DFT (PBEsol) gives Y2LiSb4 in P-4m2 a lowest optical-branch frequency at the BZ center (negative for an imaginary mode) of 57.92 1/cm, a phonon contribution to the basal-plane electrical resistivity at 300 K of 15.68 micro-ohm cm, a c-axis electron-phonon resistivity at 300 K of 82.12 micro-ohm cm, an electron-phonon coupling constant λ of 0.435 and an electron mean free path (EMFP) at 300 K of 8.483 nm. MACE-MPA-0 (machine-learned potential) predicts that NiAu3 in P4/mmm has a lowest optical-branch frequency at the BZ center (negative for an imaginary mode) of 60.26 1/cm. PET-OMAD-S (machine-learned potential) predicts that trigonal Al4N3Sb in P3m1, trigonal (at 3 GPa) has a lowest optical-branch frequency at the BZ center (negative for an imaginary mode) of 22.71 1/cm. MACE-MPA-0 (machine-learned potential) predicts that cubic ZrNi4Sn in F-43m, cubic has a lowest optical-branch frequency at the BZ center (negative for an imaginary mode) of 60.26 1/cm.